Calculated properties

r²SCAN+rVV10 predicts that the (100) surface of CrNbSe5 [P21/m] (ending in Se over Se and Se) has a cleavage energy per unit area of 28.9 meV Å⁻² and an azimuthally averaged tensile surface stress of 0.4 N/m.